Calculated properties

Rb3NpF6 in C2 by r2SCAN shifted to the HSE06 gap → refractive index at long wavelengths 1.46, electronic permittivity 2.14, refractive index at 589 nm 1.48, birefringence at long wavelengths 0.018, birefringence at 589 nm 0.023, onset of direct absorption at 1 per μm 4.41 eV
tetragonal W$_{2}$SO$_{5}$ in P4mm by PBE0 (remark: without LO-TO splitting) → highest zone-center phonon frequency 1089 cm⁻¹
tetragonal ScRh$_{4}$CuAl$_{2}$ in P4/mmm by r²SCAN → permittivity at 633 nm (ε1) 6.5, permittivity at 633 nm (ε2) 20
CuSn2As3 in Cc by r2SCAN + spin-orbit coupling (remark: The undoped crystal's own electrons and holes change the coefficient by 10 μV/K or more up to 10¹⁹ per cm³ at 300 K, up to 10²⁰ at 600 K and up to 10²⁰ at 900 K, and the second set's often at heavier doping and lower temperature too. Those values, of which some even have their sign reversed, hang on the overlap, and on giving electrons and holes the same relaxation time. r2SCAN can close a real gap) → undoped Seebeck coefficient (best conducting, 300 K) 5 μV/K, undoped Seebeck coefficient (best conducting, 600 K) -14 μV/K, undoped Seebeck coefficient (best conducting, 900 K) -22 μV/K, undoped Seebeck coefficient (second, 300 K) -157 μV/K, undoped Seebeck coefficient (second, 600 K) -142 μV/K, undoped Seebeck coefficient (second, 900 K) -116 μV/K
orthorhombic Ca$_{2}$NiCuSn$_{4}$ in Amm2, (0 1 0) surface, 4.4 Å thick by r²SCAN → density of states within about 0.2 eV of the Fermi level 0.506 states/eV per atom
Y5SbBi4 in I4/m by PBEsol → formation energy -1.01 eV per atom
VW4Cr5 in P4/mmm by r²SCAN → sizes of spin moments (with spin-orbit coupling, V) 1.10 μB, net spin moment (with spin-orbit coupling) 0.98 μB per formula unit
Ir4Co5 in I4/mmm, (110) surface, 11.0 Å film by LDA (remark: doubtful: it includes the strain energy of another functional's geometry) → surface energy 3.42 J/m²
Hf2CoAl8 in P4/mmm by r²SCAN → absorption of a small sphere in water (400 to 700 nm) 13 μm²/μm³, absorption of a small sphere in water (700 to 1350 nm) 5.7 μm²/μm³
rhombohedral Ba$_{2}$SrTeO$_{6}$ in R$\bar{3}$ by r²SCAN → strongest Raman line 727 cm-1, strongest Raman line percent of area 45, strongest Raman line efficiency 140 ×10⁻⁹ per cm per sr, total Raman efficiency 320 ×10⁻⁹ per cm per sr, mean electronic permittivity 3.63
trigonal NiPtF$_{6}$ in P$\bar{3}$1c, 600 K by r2SCAN+U → frequency below which heat is carried in 100 nm grains (50%) 66 cm-1, frequency below which heat is carried in 100 nm grains (90%) 182 cm-1
orthorhombic Na$_{2}$NpO$_{4}$ in Pbam by r2SCAN+U → formation energy -2.63 eV per atom [experimental value: formation enthalpy -1763.8 kJ/mol (α, 298.15 K)]
Cd0.114Mg0.886Se in F-43m, random alloy by r2SCAN+rVV10 → mixing energy 0.6 meV/atom, interaction parameter 0.012 eV per shared site, density 3.58 g/cm³, volume above Vegard's law 0.0 %
Rb2ZrF6 in P-3m1, electrons by HSE06 + spin-orbit coupling (remark: The electrons are so heavy that they may hop rather than move in bands, which the calculation assumes) → Seebeck coefficient at 600 K (doping 1e+18 per cm³) -811 μV/K, Seebeck coefficient at 600 K (doping 1e+19 per cm³) -613 μV/K, Seebeck coefficient at 600 K (doping 1e+20 per cm³) -415 μV/K, Seebeck coefficient at 600 K (doping 1e+21 per cm³) -223 μV/K
ScCo–O-terminated diamond(001) interface by r²SCAN → interface energy -5.64 J/m²
trigonal La$_{6}$ZnGe$_{2}$S$_{14}$ in P3, n-type carriers by HSE06 + spin-orbit coupling → Seebeck coefficient at 900 K (doping 1e+18 per cm³) -646 μV/K, Seebeck coefficient at 900 K (doping 1e+19 per cm³) -448 μV/K, Seebeck coefficient at 900 K (doping 1e+20 per cm³) -251 μV/K
monoclinic In$_{3}$AlSb$_{4}$ in C2/c by PET-MAD-S 1.6 (machine-learned potential) → formation energy -0.02 eV per atom
3R-calcium disilicide in R$\bar{3}$m, dilute Ru impurity by r²SCAN (remark: it replaces Si) → heat of solution at saturation 2.81 eV, change of volume -0.6 Å³ per solute atom, strongest binding with a neighbouring vacancy 1.47 eV
triclinic TlZnBr$_{3}$ in P1 by r2SCAN+rVV10 → distance to the next valence band 0.06 eV
CuV3O8 in P-1, at 300 K by r²SCAN → lattice thermal conductivity (a) 8.0 W/(m K), lattice thermal conductivity (b) 6.6 W/(m K), lattice thermal conductivity (c) 5.4 W/(m K)
Li2CaNb4O8 in P2/m by r²SCAN → net magnetic moment 0.00 μB per atom
Ba2Bi2O2Se3 in C2/m, electrons by r2SCAN + spin-orbit coupling (remark: The undoped crystal's own electrons and holes change the coefficient by 10 μV/K or more up to 10¹⁸ per cm³ at 900 K, and the second set's often at heavier doping and lower temperature too. Those values hang on the gap, and on giving electrons and holes the same relaxation time. r2SCAN usually makes a gap too narrow. HSE06 gives these bands a gap of 1.42 eV) → Seebeck coefficient at 900 K (doping 1e+18 per cm³) -646 μV/K, Seebeck coefficient at 900 K (doping 1e+19 per cm³) -467 μV/K, Seebeck coefficient at 900 K (doping 1e+20 per cm³) -268 μV/K, Seebeck coefficient at 900 K (doping 1e+21 per cm³) -69 μV/K
IOF3 in P212121, Sn substituting for I, 25% Sn by LDA → calculated widest gap near the Fermi level 2.448 eV, calculated gap between filled and empty levels 0.381 eV
tetragonal Hf$_{3}$Cr$_{2}$N$_{5}$ in I4/mmm, (1 1 0) surface, 8.8 Å thick by r2SCAN+rVV10 → work function 2.64 eV
triclinic BaZrH$_{2}$Cl$_{8}$ in P$\bar{1}$ by r2SCAN+rVV10 → electron density of states mass 3.6 m_e, effective density of conduction states at 300 K 1.7e+20 per cm³, distance to the next conduction band 0.19 eV, hole mass 3.7 m_e, hole density of states mass 7.4 m_e, effective density of valence states at 300 K 5e+20 per cm³
tetragonal strontium hydride chloride in P4/nmm by r2SCAN+rVV10 → shear modulus 28 GPa, Young's modulus 69 GPa
cubic VIrAl$_{2}$ in Fm$\bar{3}$m, (1 1 0) surface, 4.3 Å thick by PBEsol+SOC → surface energy 2.15 J/m²
tetragonal SrCaS$_{6}$ in P$\bar{4}$ by PBEsol → bulk modulus 48 GPa
tetragonal Sr$_{4}$Bi$_{2}$S in I4/mmm by r2SCAN+rVV10 → distance to the next valence band 0.17 eV
orthorhombic SnB$_{4}$S$_{7}$ in Pmn2$_{1}$ by r²SCAN → strongest infrared line 739 cm-1, strongest infrared line's intensity 1231 km/mol, total infrared intensity 5162 km/mol, highest polar longitudinal frequency 773 cm-1
tetragonal RuIn$_{3}$(100)/tetragonal TeO$_{2}$(110) junction by r2SCAN+rVV10 → work of separation 1.84 J/m², shortest distance across 2.02 Å, interface dipole -0.968 eV
Bi2(SO4)3 in C2/c by r²SCAN → mean electron effective mass 1.80 electron masses